Q: What does r²SCAN+rVV10 with HSE06 band edges give for Cd on Y's site in CsYCdSe3 in Cmcm (in the growth that favours it most)?
A: The defect formation energy at mid-gap is 0.10 eV.

Q: What does LDA give for RbCdP in P6₃/mmc (remark: without LO-TO splitting)?
A: The highest phonon wavenumber at q = 0 (without LO–TO splitting) is 286 1/cm.

Task: estimate the r²SCAN result for La₂Ni₃AuAs₄ in P4̄m2.
Answer: ρ_calc 8.73 g/cm3

Q: What does HSE06 + spin-orbit coupling give for electrons in Ba₄TeSe₃ in Pmmm?
A: The 600 K Seebeck coefficient when doped to 1e+18 carriers per cubic centimeter is -582 μV/K, the 600 K Seebeck coefficient when doped to 1e+19 carriers per cubic centimeter is -385 μV/K, the 600 K Seebeck coefficient when doped to 1e+20 carriers per cubic centimeter is -196 μV/K and the 600 K Seebeck coefficient when doped to 1e+21 carriers per cubic centimeter is -60 μV/K.

Task: estimate the r²SCAN result for La₂NiSb₄ in P4̄m2.
Answer: electron-phonon resistivity at 300 K 39 μΩ-cm

Task: estimate the r²SCAN result for the Ge 3d core level of HfGeO4 in I41/a (reference: germanium, in space group 227).
Answer: BE relative to the VBM 28.75 eV, BE shift -0.61 eV, initial-state term of the binding energy shift ΔEB -1.62 eV and final-state part of the XPS binding energy shift 1.00 eV

Q: What does r²SCAN give for FeB-type ZrSi (at 600 K) (remark: metallic, and in good metals electrons carry most of the heat; by r2SCAN, their part is 37 W/(m K) at 300 K; the lattice part leaves out scattering by electrons, so may be too high)?
A: The lattice thermal conductivity along the a axis is 13 W/(m K), the κph ∥ b is 16 W/(m K) and the lattice part of the thermal conductivity along c is 13 W/(m K).

Q: What does B3LYP give for Mg₇Zn₁₆BiAs₁₆ in C2/m?
A: The magnetic moment is 0.0 μB per atom.

Q: What does r²SCAN with HSE06 band edges give for Sr_Rb in RbHSO₄ in Pc (site 2a at 0.25 0.42 0.33, in the growth that favours it most) (remark: further charges may be stable)?
A: The formation energy at the VBM for charge state +1 is -2.16 eV and the formation energy at the VBM for charge state 0 is 2.08 eV.

Q: What does PBEsol give for a (111) slab of purple plague (AuAl₂)?
A: The work function Φ is 4.5 eV.

Q: What does r²SCAN give for KCa₁₂Si₄O₁₈(SO₄)₂F in R3̄m?
A: The mean onsite force constant of the potassium atoms is 23 N/m, the mean onsite force constant of the calcium atoms is 145 N/m, the mean onsite force constant of the silicon atoms is 730 N/m, the mean onsite force constant of the sulfur atoms is 1243 N/m, the mean onsite force constant of the oxygen atoms is 283 N/m and the mean onsite force constant of the fluorine atoms is 128 N/m.

Task: estimate the r²SCAN result for La₂Pd₃Sn₄Ge in P4̄m2.
Answer: interband imaginary permittivity ε″ at 0.5 eV 81, interband imaginary permittivity ε″ at 0.75 eV 37, interband imaginary permittivity ε″ at 1 eV 32, interband imaginary permittivity ε″ at 1.25 eV 24, interband imaginary permittivity ε″ at 1.5 eV 23 and interband imaginary permittivity ε″ at 2 eV 17

Q: What does r²SCAN+rVV10 give for C₂₄H₂₄O₁₈Yb₂ in P1̄?
A: The n(C 2p) per atom summed over filled states is 2.6, the C 2p-band center vs. VBM (occupied states) is -4.49 eV, the n(O 2p) per atom summed over filled states is 4.8 and the O 2p-band center vs. VBM (occupied states) is -3.44 eV.

Task: estimate the r²SCAN with HSE06 band edges result for Oᵢ in thortveitite-type Zn₂P₂O₇ (in the growth that favours it most) (remark: further charges may be stable).
Answer: formation energy at the VBM for charge state 0 3.00 eV, formation energy at the VBM for charge state -1 5.28 eV and formation energy at the VBM for charge state -2 7.57 eV

Task: estimate the dielectric-dependent PBE0 result for amorphous ZrₓHf₁₋ₓO₂ (x = 0.6) in contact with GaN (remark: a learned potential made the glass).
Answer: calculated band-gap energy of the gate insulator 5.632 eV

Q: What does r²SCAN give for V₂MoO₆ in P4₂/mnm?
A: The T_Curie is 452 K, the TMF is 529 K, the Curie-Weiss temperature θCW is 529 K and the magnon band width is 202 meV.